Calculated properties

Compound  Symmetry  Theory  Result
W2CoPtSi2  R-3m  HSE03  unit-cell volume (hexagonal axes, Z = 3) 287.1 Å³
TaO(AsO4)  P4/n  r2SCAN  cell volume V (Z = 2) 173.5 Å³; volume per atom 12.39 Å³
Ca2MgNi3N3  Amm2  r2SCAN  cell volume V (Z = 2) 257.4 Å³; volume per atom 14.30 Å³
EuMoO4Cl  P-1  r2SCAN  cell volume V (14 atoms) 255.4 Å³
NbWSi4  Cmmm  SevenNet-0 (machine-learned potential)  unit-cell volume (12 atoms) 173.2 Å³
TiPtO4  I41md  HSE06  unit cell volume 253.3 Å³; number of formula units Z 4; volume per atom 10.55 Å³
Pd3Si4  C2/m  r2SCAN  cell volume V (14 atoms) 220.7 Å³
CaHfIr2  Cmcm  r2SCAN+rVV10  cell volume V (16 atoms) 303.4 Å³; volume per atom 18.96 Å³
MgSc4PtCu2  R-3m  PET-OMat-S (machine-learned potential)  unit cell volume (hexagonal axes, Z = 3) 449.8 Å³
ScPb2BiO6  Fm-3m  SevenNet-l3i5 (machine-learned potential)  unit cell volume (40 atoms) 584.5 Å³
BeHg3S4  P-43m  r2SCAN  unit cell volume 180.0 Å³; number of formula units Z 1; volume per atom 22.50 Å³
Eu5Si3O12F  P-1  r2SCAN  cell volume V (42 atoms) 561.1 Å³; volume per atom 13.36 Å³
Y2GeBr2  R-3m  r2SCAN+D3(BJ)  cell volume V (hexagonal axes) 431.0 Å³; number of formula units Z 3
ZnSnBiSb  R3m  r2SCAN+rVV10  conventional cell volume (hexagonal axes, 12 atoms) 389.9 Å³
NiAgIn  Imma  r2SCAN+rVV10  volume of the unit cell (Z = 4) 216.9 Å³; volume per atom 18.07 Å³
Cu2Ta2Se5  P2_1  r2SCAN+rVV10  unit cell volume (72 atoms) 1570 Å³; volume per atom 21.80 Å³
Ge3Si3N8  R3  PBEsol  unit-cell volume (hexagonal axes) 443.0 Å³; number of formula units Z 3; volume per atom 10.55 Å³
AuAlO2  Pna2_1  r2SCAN  cell volume (Z = 4) 248.2 Å³
LiNbBr3  P6_3/mmc  PBEsol  unit cell volume 319.8 Å³; number of atoms in the cell 10
Mn2WCo3Pt3Ni3  P-1  MACE-MPA-0 (machine-learned potential)  unit-cell volume 155.9 Å³; number of formula units Z 1; volume per atom 12.99 Å³
MoSeTe  R3m  LDA  volume of the conventional unit cell (hexagonal axes) 198.0 Å³; number of atoms in the cell 9
HfPtCuIn  F-43m  PBEsol  unit cell volume (16 atoms) 267.1 Å³
Ca2TiSnO6  P4/mmm  SCAN  cell volume V 122.3 Å³; number of formula units Z 1; volume per atom 12.23 Å³
Zn5CdS5Se  P2  PBEsol  unit-cell volume 246.7 Å³; number of formula units Z 1; volume per atom 20.56 Å³